Compound, Symmetry, Case, Functional, Remark, Result
WSn3S3Se5, Pm, -, rev-vdW-DF2, -, "near-Fermi-level density of states (DOS, window half-width ≈ 0.4 eV) 0.313 states/eV per atom"
Sr2AuZn5, P2_1/m, "substitutional Li on the Au site, 1 in 4", PBEsol, -, "near-Fermi-level density of states (DOS, window half-width ≈ 0.4 eV) 0.534 states/eV per atom"
Ag9Ga2Sn16, I4mm, middle pair, PBEsol, -, "near-Fermi-level density of states (DOS, window half-width ≈ 0.4 eV) 0.399 states/eV per atom"
Ge4S7Te, R3m, -, r2SCAN, -, "near-Fermi-level density of states (DOS, window half-width ≈ 0.4 eV) 0.230 states/eV per atom; Hill-averaged shear modulus GH 24.48 GPa; Hill-averaged Young's modulus 63.71 GPa; elastic stiffness c11 89.02 GPa; elastic stiffness c12 36.44 GPa; elastic stiffness c13 29.63 GPa"
VCo3, P6_3/mmc, -1.5% biaxial strain in the (0001) plane, PBEsol, "doubtful: the average over energy may be far from the value at the Fermi level itself, and can even change the other way", "near-Fermi-level density of states (DOS, window half-width ≈ 0.4 eV) 0.981 states/eV per atom"
Pt3Al, Pm-3m, "Bi substituting for Al, 1 in 8", WC, -, "near-Fermi-level density of states (DOS, window half-width ≈ 0.4 eV) 0.557 states/eV per atom"
SrRu2GeAs, I4mm, -, PBEsol, doubtful: it relaxed to a cell whose proportions differ from the given one's by over 8%, "near-Fermi-level density of states (DOS, window half-width ≈ 0.4 eV) 0.493 states/eV per atom"
Pu2C3-type Y2C3, -, at 8 GPa, revTPSS, -, "near-Fermi-level density of states (DOS, window half-width ≈ 0.4 eV) 0.336 states/eV per atom"